Compound  Symmetry  Case  Functional  Remark  Result
Zr₂AuZn  Pmm2  -  HSE  -  DOS near E_F (about ±0.2 eV) 0.721 states/eV per atom; avg. Fermi velocity v_F 3.453 10⁵ m/s
CuAl₄(10-11) surface  R-3m  9.7 Å thick layer  GGA-PBEsol  -  DOS near E_F (about ±0.2 eV) 0.370 states/eV per atom
CrPt₆Bi  P4/mmm  -  LDA  -  DOS near E_F (about ±0.2 eV) 1.102 states/eV per atom; spin polarization ratio near the Fermi energy 55.24 %; largest atomic spin magnetic moment 2.555 μB
Ga3AlNAs3  Amm2  -  GGA-PBEsol  -  DOS near E_F (about ±0.2 eV) 0.131 states/eV per atom
Y₂CuO₄(110) surface  Cmce  7.4 Å thick layer  GGA-PBEsol  -  DOS near E_F (about ±0.2 eV) 0.237 states/eV per atom
HfZrMo₂  P4/mmm  at the lattice parameters of HfTaMo₂  HISS+SOC  -  DOS near E_F (about ±0.2 eV) 1.178 states/eV per atom; avg. Fermi velocity v_F 4.734 10⁵ m/s
Ba₂MnO₂Cl₂  I4/mmm  at the lattice parameters of Sr₂MnO₂Cl₂  LDA+U  -  DOS near E_F (about ±0.2 eV) 0.040 states/eV per atom; spin polarization ratio near the Fermi energy 51.62 %; largest atomic spin magnetic moment 4.487 μB
Cu₃CS₄  I-42m  under uniaxial strain of +1% in the [001] direction, other dimensions fixed  HSE  doubtful: the average over energy may be far from the value at the Fermi level itself, and can even change the other way  DOS near E_F (about ±0.2 eV) 0.572 states/eV per atom
Sr₄Pt  P2/m  -  HSE  -  DOS near E_F (about ±0.2 eV) 0.605 states/eV per atom
AgInSn(11-20) surface  R3m  5.0 Å thick layer  GGA-PBEsol  doubtful  DOS near E_F (about ±0.2 eV) 0.535 states/eV per atom
TaRu₃  Pmm2  at the lattice parameters of CrRu₃  MS-PBEl  -  DOS near E_F (about ±0.2 eV) 0.944 states/eV per atom; avg. Fermi velocity v_F 4.047 10⁵ m/s
CaTiGa  P4/nmm  at the lattice parameters of CaScGa  HSE12s+SOC  -  DOS near E_F (about ±0.2 eV) 0.395 states/eV per atom
MgCo₆GaC₂  Fm-3m  -  GGA-PBEsol  -  DOS near E_F (about ±0.2 eV) 0.724 states/eV per atom; spin polarization ratio near the Fermi energy -28.69 %; arithmetic mean of the Voigt and Reuss shear moduli 123.0 GPa; Hill-averaged Young's modulus 314.8 GPa; C11 467.7 GPa; C12 122.3 GPa
Sc₃As₂S  P-3m1  +3.6% isotropic strain within the (0001) plane  GGA-PBEsol  -  DOS near E_F (about ±0.2 eV) 0.330 states/eV per atom; strain-induced change in total energy 24.45 meV atom⁻¹; mean biaxial stress (tension positive) 5.525 GPa
Al₃Si  Pm-3m  -  LDA  doubtful  DOS near E_F (about ±0.2 eV) 0.424 states/eV per atom; avg. Fermi velocity v_F 10.16 10⁵ m/s
BaAuSn  P-6m2  -  HSE  -  DOS near E_F (about ±0.2 eV) 0.371 states/eV per atom; avg. Fermi velocity v_F 6.122 10⁵ m/s